DFT-PBEsol predicts that Ni<sub>7</sub>Mn [Fm-3m] has an atomic volume of 10.6 Å3/atom.
DFT-r2SCAN predicts that Pt<sub>5</sub>Y<sub>3</sub>Si [Imma] has a density of states at the Fermi level of 0.44 per eV per atom.
r²SCAN+rVV10 predicts that TaHTe<sub>2</sub> [R3m] has a calculated min. direct gap of 1.93 eV and a calculated SOC-corrected band gap of 1.23 eV.
r²SCAN+U shifted to the HSE06 gap predicts that ZnFeO<sub>2</sub>F<sub>5</sub> [Imma] has a n (E ∥ a, λ = 589 nm) of 1.49, an index of refraction along b at a wavelength of 589 nm of 1.52 and a n<sub>c</sub>(589 nm) of 1.53.
DFT-r2SCAN predicts that Sn<sub>4</sub>CuIr<sub>2</sub> [R-3m] has a width of the photon-energy range with hyperbolic dispersion of 0.00 eV and an avg. Im ε<sub>inter</sub> for λ from 800 to 2500 nm of 31.
DFT-r2SCAN predicts that HfRhPdZn [F-43m] has a 5d orbital population per Hf atom (occupied states) of 3.0, a DOS-weighted average of E − E<sub>F</sub> over occupied Hf 5d states of -3.26 eV, a 4d orbital population per Rh atom (occupied states) of 8.5, a DOS-weighted average of E − E<sub>F</sub> over occupied Rh 4d states of -2.89 eV, a 4d orbital population per Pd atom (occupied states) of 9.3 and a DOS-weighted average of E − E<sub>F</sub> over occupied Pd 4d states of -4.06 eV.
DFT-r2SCAN gives MoIr3 [P63/mmc] (+0.75% biaxial strain in the (0001) plane) an a-axis lattice constant of 5.545 angstrom, a unit-cell parameter c of 4.366 angstrom, a volumetric mass density of 19.22 g cm⁻³, an average nearest-neighbor distance ⟨d<sub>NN</sub>⟩ of 2.706 angstrom, a distance from iridium to the closest atom in its first coordination shell of 2.705 angstrom and a distance from Ir to its farthest first-shell neighbor of 2.776 angstrom. Measurements on unstrained MoIr3 (MgCd3 type, P63/mmc) find a = 5.487, c = 4.385 Å.
DFT-PBEsol predicts that Al<sub>3</sub>IrTi<sub>2</sub> [R-3m] has a wavenumber of the lowest-lying optical phonon at the Brillouin zone centre (negative if imaginary) of 95.33 cm^-1.
DFT-r2SCAN gives amorphous Mn71B29 (remark: a learned potential made the glass) a gravimetric density of 6.233 g cm⁻³, a mean coordination number (MCN) of 11.93, an average bond distance of 2.497 angstrom and a per-atom formation energy of 0.025 eV atom⁻¹.
r²SCAN+rVV10 with HSE06 band edges predicts that F on Te's site in InTe [R-3m] (in the growth that favours it most) has a formation energy (charge +1, Fermi level at VBM) of 1.08 eV, a formation energy (charge 0, Fermi level at VBM) of 1.47 eV and a formation energy (charge -1, Fermi level at VBM) of 1.63 eV.
DFT-PBEsol gives BaMn2PAs [I4mm] an atomic volume of 18.5 Å3/atom.
DFT-r2SCAN predicts that Cu<sub>7</sub>Mg<sub>2</sub>Ca<sub>3</sub> [R-3m] has a ρλ along the worst axis of 15.6 ×10⁻¹⁶ Ω m².